First-principles data

formula, symmetry, system, functional, remark, result
Li3SmSb2, P-3m1, interstitial Sb, HSE06, further charges may be stable; 4f levels left out, transition level ε(1-/0) measured from the VBM 0.00 eV; transition level ε(1-/0) measured down from the CBM 0.07 eV
orthorhombic lanthanum yttriate, -, H at an interstitial site (Hᵢ), DD-RSH-CAM, further charges may be stable, transition level ε(1-/1+) measured from the VBM 4.62 eV; transition level ε(1-/1+) measured down from the CBM 3.02 eV